compound  space group  case  method  remark  result
ilmenite-type TlSbO3  R-3  -  HSE06  -  computed direct band gap 3.51 eV; computed band gap including spin-orbit coupling 3.19 eV; computed lowest direct bandgap including spin-orbit interaction 3.40 eV
cristobalite-type boron phosphate  -  V_O  r2SCAN with HSE06 band edges  further charges may be stable  no. of unpaired electrons for defect charge +2 0.00; no. of unpaired electrons for defect charge +1 1; no. of unpaired electrons for defect charge 0 0.00
Cu2AuZnAl  P2_1/m  -  r²SCAN  -  Im ε_inter at ħω = 0.5 eV 92; Im ε_inter at ħω = 0.75 eV 60; Im ε_inter at ħω = 1 eV 35; Im ε_inter at ħω = 1.25 eV 22; Im ε_inter at ħω = 1.5 eV 15; Im ε_inter at ħω = 2 eV 9.1
C2N2Te3  Pnma  -  r2SCAN+D3(BJ)  -  G_H 6.67 GPa; Hill-averaged Young's modulus 16.84 GPa; Poisson's ratio (Hill) 0.262
Co2Al9(001) on top of Ba2ZnN2(110)  -  -  r2SCAN+rVV10 with HSE06 band edges  this method failed a lab check: a barrier's change between two metals on one substrate  φ_Bn 0.0402 eV; φ_Bp 1.14 eV
wadeite-type Tl2TiSi3O9  -  -  r²SCAN  -  formation energy relative to the convex hull 0.0 meV per atom; cohesive energy of the solid 5.90 eV atom⁻¹; density 5.58 g/cm3; formation energy E_f calculated with spin–orbit coupling (SOC) -2.651 eV atom⁻¹
β-(InxGa1−x)2O3 (x = 0.25)/β-Ga2O3 interface grown on β-In0.25Ga1.75O3(001)  -  -  a dielectric-dependent hybrid + SOC  this method failed a lab check: barrier for holes  valence band offset (β-In0.5Ga1.5O3 relative to β-Ga2O3) 0.00428 eV
BiCoVO5  P-1  -  r2SCAN+U  -  single-crystal elastic constant C11 117 GPa; single-crystal elastic constant C12 40.9 GPa; single-crystal elastic constant C13 38.1 GPa; single-crystal elastic constant C22 112 GPa; single-crystal elastic constant C23 34.5 GPa; single-crystal elastic constant C33 117 GPa
CsK2  P63/mmc  (0001) surface  r2SCAN+rVV10  -  surface energy σ 0.13 J m-2
V4SiC3  P63/mmc  -  r²SCAN  -  r2SCAN resistivity of a square wire of width 8 nm at 300 K, including any spin-orbit correction 65.2 μΩ-cm; Drude relaxation time at 300 K (r2SCAN, with any spin-orbit correction) 5.7 fs; electrical resistivity due to phonon scattering at 77 K in the Ziman approximation, using r2SCAN with any correction for spin-orbit interaction 4.95 μΩ-cm; unscreened free-carrier plasma energy (r2SCAN meta-GGA, any SOC correction included) 3.78 eV; temperature coefficient of the phonon-limited resistivity at 300 K (r2SCAN, with any spin-orbit correction) 0.438 % per K; maximum-to-minimum directional resistivity ratio 1.27
CaY2ZrO6  R3  +2.25% shear strain between [0001] and [11-20]  HSE06  -  electron effective mass m* 0.62 m₀
WRu7  P-6m2  dilute Cu solute  r²SCAN  it replaces Ru; with a chemical potential of -0.01 eV for the replaced atom  solution energy E_sol (elemental solute reference) 0.69 eV
Y3Rh2Ag  P4/mmm  -0.75% biaxial strain in the (001) plane  GGA-PBEsol  -  softest optical mode frequency at q = 0 (negative if unstable) 61.75 cm^-1
LaAlTeO6  P-31c  electrons  r2SCAN + SOC  -  thermopower S with 1e+18 carriers/cm³ at 900 K -628 μV K⁻¹; thermopower S with 1e+19 carriers/cm³ at 900 K -430 μV K⁻¹; thermopower S with 1e+20 carriers/cm³ at 900 K -242 μV K⁻¹; thermopower S with 1e+21 carriers/cm³ at 900 K -103 μV K⁻¹
PtC4N2H16Cl6  Immm  -  r2SCAN+rVV10 shifted to the HSE06 gap  -  real part of the refractive index for E ∥ a at 589 nm 1.76; refractive index n_b at 589 nm 1.74; real part of the refractive index for E ∥ c at 589 nm 1.74
Pd5Cu2Bi  I4/mmm  -  r²SCAN  -  mean ε2 over 800–2500 nm (interband only, no Drude term) 45
AuInBi  C2/m  -  r2SCAN+rVV10  -  Im ε_inter at ħω = 3 eV 9.6; Im ε_inter at ħω = 5 eV 4.5
P-6m2 TaN(10-10) on P-421m AgYTe2(001)  -  -  r2SCAN+rVV10  -  shortest nearest-neighbor distance across the interface 2.57 Å; interfacial dipole 0.60 eV
La3AuGeSe7  P6_3  at 300 K  r2SCAN+rVV10  -  cutoff frequency for 50% of the phonon heat transport 30 cm^-1; cutoff frequency for 90% of the phonon heat transport 77 cm^-1
La4NiPt3  Pmm2  -  r²SCAN  -  CIELAB lightness 74; CIELAB red-green coordinate a* 0.00; color parameter b* 1; chroma in the CIE L*a*b* colour space 1
Cu2TaO3  P2/c  -  r²SCAN  -  average volume per atom 13.0 Å³/atom
Rh2Al5  P6_3/mmc  Ga_Al (next to 6 Al and 6 Rh), 1 in 20  optB88-vdW  -  near-Fermi-level density of states (DOS, window half-width ≈ 0.4 eV) 0.182 states/eV per atom
Zr2CoNi  Amm2  -  r²SCAN  -  rigidity modulus 31.1 GPa; Young's modulus 86.8 GPa; Poisson's ratio σ 0.40; density 7.60 g/cm3; bulk modulus of elasticity 137 GPa; elastic anisotropy index Aᵁ 5.4
SrBiO3  C2/c  -  r2SCAN shifted to the HSE06 gap  -  refractive index n for 589 nm light polarised nearly normal to the b–c plane 4.08; 589 nm refractive index for polarization 3° off the c-axis 4.64; refractive index n_b at 589 nm 4.46
Cu2WO4  P-1  -  r²SCAN  -  electron effective mass m* 4.40 m₀
PdGeAs4  P2_1/c  -  r²SCAN  -  EFG V_zz (Ge) -0.98 ×10²¹ V/m²; η_Q(Ge) 0.11; absolute value of the nuclear quadrupole coupling constant of germanium 4.62 MHz; frequency of the uppermost Ge NQR line 0.769 MHz
C15H16ClNO2S  P-1  -  r2SCAN + SOC  -  spin splitting ΔE_VB 0.00 meV; valence-band spin-splitting constant 0.00 eV Å; spin splitting Δ_CB 0.00 meV; linear spin-splitting coefficient of the conduction band 0.00 eV Å
BaSrMgSi2O7  P21  -  r²SCAN  -  maximum longitudinal piezoelectric modulus e 0.18 C m⁻²; max. longitudinal piezo coefficient d 1.4 pC/N; maximum shear piezoelectric charge constant 3.1 pC/N; magnitude of the hydrostatic piezoelectric coefficient d_h 1.4 pC/N; maximum longitudinal piezoelectric voltage coefficient 19.5 mV m/N; maximum thickness-mode electromechanical coupling coefficient k_t² 0.3 %
Li5Be2Mo8Si12B2N32  C2/m  -  r2SCAN+rVV10  -  net magnetization 0.00 μB per atom
Ti2CrB6  P6/mmm  -  r2SCAN + SOC  -  Ti orbital moment for magnetization along the c axis 0.007 μ_B; local orbital moment on Ti for spin quantisation along the a axis 0.004 μ_B
K2Ca2NpO6  C2/m  -  r²SCAN  -  DOS effective mass m_d* of the conduction band 10 m₀; N_C (300 K) 7.9e+20 cm^-3; splitting between the lowest CB and the next like-spin CB 0.00 eV; energy distance to the bottom of the conduction band of opposite spin 0.09 eV; m_h* (DOS) 31 m₀; 300 K effective density of valence-band states N_V 4.4e+21 cm^-3
Zn4SnS5  I4/mmm  -  LDA  -  near-Fermi-level density of states (DOS, window half-width ≈ 0.2 eV) 0.163 states/eV per atom